Simulation summary

We ran r2SCAN meta-GGA on RbTlBi2S4 [C2] and found that its maximum electron or hole effective mass over all directions is 1.45 m_0.